DFT results

formula  method  remark  result
tetragonal PbTiO3(100) grown on GaSb(110)  r2SCAN+rVV10  -  work of interfacial separation 0.63 J/m^2; shortest film–substrate distance 1.95 Å; dipole-induced potential shift at the interface -0.55 eV
rock-salt NbN(100) grown on YPO4(110)  r2SCAN+rVV10  this method failed a lab check: work of separation  work of interfacial separation 0.97 J/m^2